BaAt2·2H2O (C2/c) was studied in r²SCAN shifted to the HSE06 gap+SOC, where its refractive index extrapolated to infinite wavelength equals 2.04, its electronic contribution to the dielectric constant equals 4.14, its n(589 nm) equals 2.14, its birefringence in the long-wavelength limit equals 0.036, its optical birefringence at 589 nm equals 0.022 and its Abbe number equals 12.
The C_Al–Cl_O center in α-Al2O3 was studied in r2SCAN meta-GGA (remark: C_Al–Cl_O can rearrange into a lower defect), where its metastable charge-state transition level (-/0) referenced to the VBM equals 4.57 eV.
Within r²SCAN+U+rVV10, CsNaFe2I8 (P-3) is found to have an energy above the ground-state hull of 46 meV per atom, a density of 4.36 g cm⁻³ and an E_form (SOC) of -0.723 eV atom⁻¹.
Within HSE06 hybrid DFT, the Li_Be–V_O center in wurtzite BeO (P63mc) is found to have a metastable charge-state transition level (2-/-) referenced to the VBM of 9.27 eV and a metastable charge-state transition level (2-/-) under the CBM of 0.31 eV.
the chalcopyrite GaAs0.5P0.5(102) surface (I-42d) (Ga2AsP termination above Ga2AsP) was studied in r2SCAN meta-GGA, where its surface energy equals 0.81 J m-2.
Within r2SCAN meta-GGA, Gd3VO7 (C2221) is found to have an electron effective mass along the c axis of 1.1 m₀, an electron effective mass along [010] of 2.7 m₀ and a m_e* along a of 4.8 m₀.
Within GGA-PBEsol, Ba2SrIn3Sn3H3 (R3) is found to have a median optical transition energy of 2.218 eV.
CsRb2H3 (P-3m1) was studied in r²SCAN+rVV10, where its electric field gradient V_zz at Cs equals -5.38 ×10²¹ V/m², its Cs-site field-gradient asymmetry parameter equals 0.00, its Cs NQCC (absolute value) equals 0.446 MHz, its highest zero-field quadrupole resonance frequency of the Cs nuclei equals 0.096 MHz, its electric field gradient V_zz at Rb equals 1.02 ×10²¹ V/m² and its Rb-site field-gradient asymmetry parameter equals 0.00.
Within r2SCAN meta-GGA, Sc6PtGa5 (Cmmm) is found to have a free-carrier plasma energy without interband screening of 2.79 eV, a smallest eigenvalue of the unscreened plasma frequency tensor of 2.39 eV, a lowest plasmon energy of 14.04 eV, a plasmonic quality factor −ε_1/ε_2 at 633 nm of 0.00, a solar absorptance α_s (opaque) of 43 % and a VLT (10 nm film) of 23 %.
Y6Ge2AsS3 (C2/m) was studied in r2SCAN meta-GGA, where its occupied As 4s band centre relative to E_F equals -11.16 eV, its As 4p orbital occupancy per atom equals 4.0, its occupied As 4p band centre relative to E_F equals -3.01 eV, its S 3p orbital occupancy per atom equals 4.7 and its occupied S 3p band centre relative to E_F equals -4.84 eV.
Within r²SCAN with HSE06 band edges, the V_O defect in TeO2 (Fdd2) (remark: further charges may be stable) is found to have a ZPL (e⁻ capture at q = +1) of 2.53 eV, a Franck–Condon relaxation energy on electron trapping by the +1 charge state of 0.83 eV, an average phonon energy for electron capture in charge state +1 of 54 meV, a classical electron capture barrier ΔE_b (initial charge +1) of 0.87 eV, a PL band maximum ħω_max for radiative capture of a CBM electron in charge state +1 of 1.70 eV and an emission FWHM at 300 K for electron capture in charge state +1 of 0.56 eV.
an a-Si0.8B0.2O1.9 gate dielectric on Si was studied in r2SCAN meta-GGA (remark: a learned potential made the glass; this method failed its lab check), where its density of the dielectric equals 2.177 g cm⁻³ and its ion-clamped dielectric constant of the insulator equals 2.142.
HgRhF6 (R-3) was studied in r2SCAN meta-GGA, where its energy above the ground-state hull equals 0.0 meV per atom, its cohesive energy E_c equals 3.07 eV atom⁻¹, its density equals 6.19 g cm⁻³ and its E_form (SOC) equals -1.672 eV atom⁻¹.
NdPd3S4 (Pm-3n) was studied in r2SCAN meta-GGA, where its cell volume per atom equals 19.1 A^3/atom.
Within GGA-PBEsol, YTaN2O (Fmm2) is found to have a harmonic average of the effective mass of holes over crystal directions of 0.452 m₀.
When NaSb (P21/c) is measured, the band gap is 0.82 eV. NaSb (P21/c) was studied in HSE06 hybrid DFT, where its theoretical minimum direct band gap equals 1.07 eV.